DFT results

ZnNiP2S6 in P21/c by r2SCAN+rVV10 => unit cell volume (Z = 4) 774.8 Å³
tiemannite (mercury selenide) by AM05 => unit cell volume 241.4 Å³, number of formula units Z 4
Sr2CoWS6 in Fm-3m by DFT-PBE => unit cell volume 833.9 Å³, number of atoms in the cell 40, volume per atom 20.85 Å³
trigonal Be2 Co3 Ge1 in P-3m1 by DFT-r2SCAN => unit cell volume 57.42 Å³, number of atoms in the cell 6
monoclinic Hg2 Mg3 Se3 Te2 in Cm by DFT-HSE06 => unit cell volume 601.0 Å³, number of formula units Z 2
monoclinic Cu2 K2 S1 Se1 in C2/m by PET-MAD-S 1.6 (machine-learned potential) => unit cell volume 550.5 Å³, number of formula units Z 4
tetragonal Au2 Co1 Nb1 in P4/mmm by DFT-HSE06 (remark: doubtful: the cell isn't fully relaxed) => unit cell volume 66.63 Å³, number of formula units Z 1
orthorhombic F1 O7 Sb1 Ta2 in Cmmm by DFT-HSE06 => unit cell volume 262.6 Å³, number of formula units Z 2